First-principles data

crystal  space group  functional  remark  result
CdAl6B10  P-6m2  DFT (r2SCAN)  -  total spin moment 0.00 μB/formula unit
MnZr5N6  C2/m  DFT (r2SCAN)  -  net moment 0.00 μB/formula unit
RuIrO4  Cmmm  DFT (r2SCAN)  the magnetic order is undecided  total magnetic moment 0.00 μB per formula unit
Ag6VF12  R-3  DFT (r2SCAN)  -  magnetic moment 0.00 μB/formula unit
PtAlO2  R-3m  DFT-LDA  -  net moment 0.00 μB/formula unit
Cs5Cd2F9  I4/mmm  DFT (r2SCAN)  -  magnetic moment per formula unit 0.00 μB
VRh3O6  Cmmm  PBE+U  another spin order may be lower  total spin moment per formula unit 3.35 μB
Li2PdCl4  C2/m  DFT (r2SCAN)  -  magnetic moment per formula unit 0.00 μB